Computed values

intermetallic Cu6AlGa (P-6m2) by LDA => near-Fermi-level density of states (DOS, window half-width ≈ 0.2 eV) 0.303 states/eV per atom
intermetallic Ni2Cu7 (P-31m), (10-10) surface plane, 15.0 Å slab by r2SCAN => near-Fermi-level density of states (DOS, window half-width ≈ 0.2 eV) 0.541 states/eV per atom
intermetallic Y2ZrZn3 (P-3m1), (10-10) surface plane, 12.6 Å slab by r2SCAN => near-Fermi-level density of states (DOS, window half-width ≈ 0.2 eV) 0.937 states/eV per atom
SiSn (R-3m), +0.5% strain applied along the [0001] axis by OFR2 => near-Fermi-level density of states (DOS, window half-width ≈ 0.2 eV) 0.215 states/eV per atom, average band velocity magnitude at E_F 4.496 10⁵ m/s, E_strain 0.048 meV atom⁻¹, uniaxial stress (+ tensile, − compressive) 0.542 GPa
CuRh3Al4 (Pmmm) by TM => near-Fermi-level density of states (DOS, window half-width ≈ 0.2 eV) 0.395 states/eV per atom
Pt3SeTe5 (P31m), (10-10) surface plane, 18.1 Å slab by SG4 => near-Fermi-level density of states (DOS, window half-width ≈ 0.2 eV) 0.370 states/eV per atom
TiMnTe4 (P-3m1), at 1 GPa by MS-B86bl => near-Fermi-level density of states (DOS, window half-width ≈ 0.2 eV) 0.511 states/eV per atom, spin polarisation in the vicinity of the Fermi level 40.34 %, maximum atom-resolved spin moment 3.327 μB
Pt5PbP (P4/mmm), -1.2% biaxial strain in the (110) plane by HSEsol+SOC => near-Fermi-level density of states (DOS, window half-width ≈ 0.2 eV) 0.300 states/eV per atom
A15 V3Ir (Pm-3n), +0.75% shear strain between [001] and [110] by LAK => near-Fermi-level density of states (DOS, window half-width ≈ 0.2 eV) 0.442 states/eV per atom
intermetallic TaNb4 (I4/m) by LAK => near-Fermi-level density of states (DOS, window half-width ≈ 0.2 eV) 1.364 states/eV per atom
HfTiMoPd (P4mm) by LDA+SOC => near-Fermi-level density of states (DOS, window half-width ≈ 0.2 eV) 0.681 states/eV per atom, average band velocity magnitude at E_F 3.487 10⁵ m/s
intermetallic CaGa3Al (I4mm), pressurized to 2 GPa by r2SCAN-L => near-Fermi-level density of states (DOS, window half-width ≈ 0.2 eV) 0.179 states/eV per atom
Hf4TaC5 (I4/m) by r2SCAN => near-Fermi-level density of states (DOS, window half-width ≈ 0.2 eV) 0.164 states/eV per atom
CaReSb2 (P4/nmm) by LAK => near-Fermi-level density of states (DOS, window half-width ≈ 0.2 eV) 0.537 states/eV per atom
palladium tin selenide (Pd5SnSe2) (I4/mmm) by LDA => near-Fermi-level density of states (DOS, window half-width ≈ 0.2 eV) 0.410 states/eV per atom
zirconium telluride (Zr2Te) (P63/mmc) by HSE06 => near-Fermi-level density of states (DOS, window half-width ≈ 0.2 eV) 0.342 states/eV per atom, shear modulus (VRH average) 59.50 GPa, VRH Young's modulus 149.4 GPa, C11 149.2 GPa, C12 60.90 GPa, C13 72.59 GPa